First-principles data

crystal & space group & system & method & mean isomer shift against CaSnO3 or SnO2 [mm/s] \\
\hline
ordered SnI$_{1.5}$Br$_{0.5}$ & #164 & 119Sn Mössbauer spectroscopy & r²SCAN+rVV10 & 4.11 \\
Sn$_{3}$Te$_{2}$Se & #15 & 119Sn Mössbauer spectroscopy & r²SCAN+rVV10 & 3.54 \\
YNbNi$_{2}$Sn$_{2}$ & #31 & 119Sn Mössbauer spectroscopy & r2SCAN & 1.57 \\